Simulation summary

[PET-OMat-S (machine-learned potential)] Sn2HgSeTe2 (space group P3m1): unit cell volume = 179.0 Å³, number of formula units Z = 1
[HISS] Ca3Pd6Sn2Pb (space group C2/m): unit cell volume (24 atoms) = 516.4 Å³
[r2SCAN+U+rVV10] KMo2O2Cl6 (space group C2/m): unit cell volume (Z = 2) = 478.5 Å³
[PBEsol] Sb3GaS4Te2 (space group Cm): unit cell volume = 625.8 Å³, number of atoms in the cell = 20, volume per atom = 31.29 Å³
[PBEsol] HfPd5 (space group Cmmm): unit cell volume (Z = 2) = 182.7 Å³
[LDA] MgCdSe2 (space group P-6m2): unit cell volume = 99.28 Å³, number of formula units Z = 1, volume per atom = 24.82 Å³
[revPBE] BiCu3O2(SeO3)2Cl francisite: unit cell volume (Z = 2) = 496.5 Å³
[HSE06+D3] FeSc2TaS6 (space group P-31m): unit cell volume (Z = 1) = 190.7 Å³
[r2SCAN] HfTiTaN3 (space group P3m1): unit cell volume (6 atoms) = 63.51 Å³, volume per atom = 10.59 Å³
[r2SCAN] Mg2Co5SiB2 (space group P4/mbm): unit cell volume = 203.2 Å³, number of atoms in the cell = 20
[r2SCAN+U] Fe5V3O12 (space group C2): unit cell volume (Z = 2) = 435.6 Å³
[PBE] CuSn (space group P4/mmm): unit cell volume = 38.17 Å³, number of formula units Z = 1